Calculated properties

PET-MAD-S 1.6 (machine-learned potential) predicts that In3AlPSb3 (space group P3m1) has a unit cell volume (8 atoms) of 248.6 Å³.
r²SCAN+rVV10 gives monoclinic Ac1 Ag1 Br6 Rb2 (space group P21/c) a unit cell volume (20 atoms) of 712.4 Å³.
r²SCAN+rVV10 predicts that monoclinic Mn1 Nb1 O6 Pb2 (space group Cm) has a unit cell volume (Z = 2) of 256.8 Å³.
PBEsol gives orthorhombic Mo1 Pt14 V1 (space group Imm2) a unit cell volume (Z = 2) of 477.5 Å³.
LDA gives hexagonal carborundum (space group P-6m2) a unit cell volume (4 atoms) of 52.87 Å³.
r2SCAN gives MgHf2In3 (space group P2/m) a unit cell volume (6 atoms) of 127.9 Å³.
SevenNet-0 (machine-learned potential) gives orthorhombic Li2 Na1 O9 (space group Imm2) (remark: doubtful: it relaxed to a cell whose proportions differ from the given one's by over 8%) a unit cell volume of 281.6 Å³ and a number of atoms in the cell of 24.
r2SCAN gives monoclinic Mg1 N3 Y1 Zr1 (space group C2/m) a unit cell volume (24 atoms) of 303.4 Å³.
PBEsol predicts that trigonal Pt2 Ru1 Si4 W2 (space group P3m1) has a unit cell volume of 146.4 Å³, a number of atoms in the cell of 9 and a volume per atom of 16.27 Å³.
SevenNet-0 (machine-learned potential) gives orthorhombic Cr1 Hf5 (space group Cmmm) (remark: doubtful: it relaxed to a cell whose proportions differ from the given one's by over 8%) a unit cell volume (Z = 2) of 245.7 Å³.
r2SCAN gives monoclinic As4 Ge2 K3 Rb1 (space group Cm) a unit cell volume of 633.2 Å³ and a number of formula units Z of 2.
PBE predicts that tetragonal lead titanium oxide has a unit cell volume (Z = 1) of 70.47 Å³ and a volume per atom of 14.09 Å³.
r²SCAN+rVV10 predicts that trigonal Cu1 La1 Si1 Te4 (space group P32) has a unit cell volume (21 atoms) of 636.7 Å³.
r2SCAN gives hexagonal scandium oxysulphide (space group P63/mmc) a unit cell volume (Z = 2) of 135.2 Å³.
PBEsol gives tetragonal Co1 Fe1 Ni8 (space group P4/m) a unit cell volume (Z = 1) of 104.6 Å³ and a volume per atom of 10.46 Å³.
MACE-MPA-0 (machine-learned potential) predicts that monoclinic As2 Ga3 In1 N2 (space group Pm) has a unit cell volume of 146.9 Å³, a number of formula units Z of 1 and a volume per atom of 18.36 Å³.